{"compound": "Cu3Hf2Pd", "space_group": "P4mm", "method": "r2SCAN", "distance to the convex hull [meV per atom]": 26, "cohesive energy of the solid [eV per atom]": 5.09, "Fermi-level density of states [per eV per atom]": 0.33, "band-structure Sommerfeld coefficient γ_band [mJ/(mol K²)]": 4.68, "density [g/cm^3]": 11.74, "formation energy E_f calculated with spin–orbit coupling (SOC) [eV per atom]": -0.337}
{"compound": "LiTe2Ti", "space_group": "P-3m1", "system": "in the unit cell of LiScTe2", "method": "PBEsol+DMFT", "linear specific heat coefficient γ [mJ/(mol K²)]": 25.792}
{"compound": "C2F5Fe4Li5V2", "space_group": "P4/nmm", "method": "a learned potential, quasi-harmonic to first order, at constant pressure, on a structure that the potential relaxed and DFT didn't", "molar heat capacity C_p at 300 K using a machine-learning force field [J/(mol K)]": 374}
{"compound": "dizirconium silicide (Zr2Si)", "space_group": "P-62m", "measured": "Zr2Si (Al2Cu type, I4/mcm): density = 6.04 g/cm³", "method": "r2SCAN", "distance to the convex hull [meV per atom]": 56, "cohesive energy of the solid [eV per atom]": 6.12, "Fermi-level density of states [per eV per atom]": 0.56, "band-structure Sommerfeld coefficient γ_band [mJ/(mol K²)]": 3.93, "density [g/cm^3]": 5.88}
{"compound": "FO4SeY", "space_group": "C2/m", "method": "r2SCAN", "C_v(50 K) [J/(mol K)]": 26.6, "C_v(100 K) [J/(mol K)]": 63.7, "C_v(200 K) [J/(mol K)]": 108.5, "C_v(298 K) [J/(mol K)]": 130.9, "C_v(600 K) [J/(mol K)]": 158.9, "C_v(1000 K) [J/(mol K)]": 168.7}
{"compound": "YAl", "space_group": "Pm-3m", "method": "r2SCAN", "directionally averaged linear coefficient of thermal expansion (CTE) at 300 K [ppm/°C]": 12.37, "Grüneisen constant γ at 300 K": 1.470, "heat capacity C_p at 300 K [J/(mol K)]": 47.88, "entropy (298.15 K) [J/(mol K)]": 64.80}
{"compound": "Ag6BaBi2", "space_group": "P4/mmm", "method": "r2SCAN+rVV10", "distance to the convex hull [meV per atom]": 66, "cohesive energy of the solid [eV per atom]": 3.13, "Fermi-level density of states [per eV per atom]": 0.32, "band-structure Sommerfeld coefficient γ_band [mJ/(mol K²)]": 6.66, "density [g/cm^3]": 9.24, "formation energy E_f calculated with spin–orbit coupling (SOC) [eV per atom]": -0.200}
{"compound": "AgCo2", "space_group": "P-3m1", "system": "(10-10) surface, film 4.5 angstroms in thickness", "method": "PBEsol+DMFT", "linear specific heat coefficient γ [mJ/(mol K²)]": 70.50}
{"compound": "Cu2Sn3", "space_group": "R-3c", "method": "r2SCAN", "distance to the convex hull [meV per atom]": 105, "cohesive energy of the solid [eV per atom]": 3.41, "Fermi-level density of states [per eV per atom]": 0.39, "band-structure Sommerfeld coefficient γ_band [mJ/(mol K²)]": 4.60, "density [g/cm^3]": 7.63, "formation energy E_f calculated with spin–orbit coupling (SOC) [eV per atom]": 0.108}
{"compound": "FeNiRe", "space_group": "P3m1", "method": "PBEsol+DMFT", "remark": "not the ground state", "linear specific heat coefficient γ [mJ/(mol K²)]": 12.786}
{"compound": "chalcopyrite zinc tin antimonide (ZnSnSb2)", "method": "r2SCAN+rVV10", "C_v(50 K) [J/(mol K)]": 42.0, "C_v(100 K) [J/(mol K)]": 73.6, "C_v(200 K) [J/(mol K)]": 91.6, "C_v(298 K) [J/(mol K)]": 96.0, "C_v(600 K) [J/(mol K)]": 98.8, "C_v(1000 K) [J/(mol K)]": 99.6}
{"compound": "Se4SnSr3", "space_group": "Cmmm", "method": "PBEsol", "lowest optical phonon frequency at Γ (imaginary shown as negative) [cm-1]": 49.74, "average ε_∞": 7.170, "directionally averaged linear coefficient of thermal expansion (CTE) at 300 K [ppm/°C]": 16.47, "Grüneisen constant γ at 300 K": 1.704, "heat capacity C_p at 300 K [J/(mol K)]": 199.52, "entropy (298.15 K) [J/(mol K)]": 340.48}
{"compound": "O5Pd3Sn", "space_group": "P2/m", "method": "PET-MAD, harmonic, at constant volume, on a structure that the potential relaxed and DFT didn't", "harmonic heat capacity at 298 K by a learned potential [J/(mol K)]": 171.0}
{"compound": "amorphous gallium tin zinc oxide (Ga0.45Sn0.35Zn0.2O1.575)", "method": "r2SCAN+rVV10", "remark": "a learned potential made the glass", "vibrational entropy at 300 K [k_B per atom]": 2.39, "zero-point vibrational energy (ZPVE) [meV per atom]": 68.0}
{"compound": "BaCo2Sn2", "space_group": "C2/c", "method": "r2SCAN", "distance to the convex hull [meV per atom]": 280, "cohesive energy of the solid [eV per atom]": 3.74, "Fermi-level density of states [per eV per atom]": 0.45, "band-structure Sommerfeld coefficient γ_band [mJ/(mol K²)]": 5.35, "density [g/cm^3]": 6.70, "formation energy E_f calculated with spin–orbit coupling (SOC) [eV per atom]": -0.139}
{"compound": "Ho2Ni2In", "space_group": "P4/mbm", "method": "r2SCAN", "distance to the convex hull [meV per atom]": 29, "Fermi-level density of states [per eV per atom]": 0.57, "band-structure Sommerfeld coefficient γ_band [mJ/(mol K²)]": 6.75, "density [g/cm^3]": 9.68}
{"compound": "NNb2Zr", "space_group": "P4/nmm", "method": "PBEsol+DMFT", "linear specific heat coefficient γ [mJ/(mol K²)]": 5.624}
{"compound": "Cr3SiZr2", "space_group": "Cmcm", "method": "r2SCAN", "distance to the convex hull [meV per atom]": 208, "cohesive energy of the solid [eV per atom]": 4.62, "Fermi-level density of states [per eV per atom]": 0.69, "band-structure Sommerfeld coefficient γ_band [mJ/(mol K²)]": 9.78, "density [g/cm^3]": 6.20}
{"compound": "La3ScTe4", "space_group": "Cmmm", "method": "r2SCAN+rVV10", "distance to the convex hull [meV per atom]": 56, "cohesive energy of the solid [eV per atom]": 5.03, "Fermi-level density of states [per eV per atom]": 0.71, "band-structure Sommerfeld coefficient γ_band [mJ/(mol K²)]": 13.28, "density [g/cm^3]": 6.38, "formation energy E_f calculated with spin–orbit coupling (SOC) [eV per atom]": -1.659}
{"compound": "InO6Pt3", "space_group": "Cmmm", "method": "r2SCAN", "distance to the convex hull [meV per atom]": 81, "cohesive energy of the solid [eV per atom]": 4.53, "Fermi-level density of states [per eV per atom]": 0.27, "band-structure Sommerfeld coefficient γ_band [mJ/(mol K²)]": 6.3, "density [g/cm^3]": 11.12, "formation energy E_f calculated with spin–orbit coupling (SOC) [eV per atom]": -0.889}
{"compound": "Co8MoNb2Ta", "space_group": "P3m1", "method": "PBEsol+DMFT", "linear specific heat coefficient γ [mJ/(mol K²)]": 83.09}
{"compound": "ScRh5", "space_group": "Cmmm", "method": "r2SCAN", "distance to the convex hull [meV per atom]": 58, "cohesive energy of the solid [eV per atom]": 5.61, "Fermi-level density of states [per eV per atom]": 1.11, "band-structure Sommerfeld coefficient γ_band [mJ/(mol K²)]": 15.72, "density [g/cm^3]": 10.69}
{"compound": "AsSeTe2Y4", "space_group": "P2/m", "method": "r2SCAN+rVV10", "distance to the convex hull [meV per atom]": 18, "cohesive energy of the solid [eV per atom]": 5.32, "Fermi-level density of states [per eV per atom]": 0.37, "band-structure Sommerfeld coefficient γ_band [mJ/(mol K²)]": 6.96, "density [g/cm^3]": 5.99, "formation energy E_f calculated with spin–orbit coupling (SOC) [eV per atom]": -1.796}
{"compound": "Ag2AuZn7", "space_group": "Cm", "method": "r2SCAN", "distance to the convex hull [meV per atom]": 68, "cohesive energy of the solid [eV per atom]": 1.98, "Fermi-level density of states [per eV per atom]": 0.25, "band-structure Sommerfeld coefficient γ_band [mJ/(mol K²)]": 5.9, "density [g/cm^3]": 9.18, "formation energy E_f calculated with spin–orbit coupling (SOC) [eV per atom]": -0.038}